| crystal | functional | result |
|---|---|---|
| orthorhombic Ca2Sn(001) on ferroelectric orthorhombic ZrO2(100) | r²SCAN+rVV10 | work of separation 1.23 J/m²; shortest distance across 2.24 Å; interface dipole -0.976 eV |
| cubic NiAl(110) on tetragonal Nb5Te4(110) | r²SCAN+rVV10 | work of separation 1.13 J/m²; shortest distance across 2.49 Å; contact potential 0.886 eV |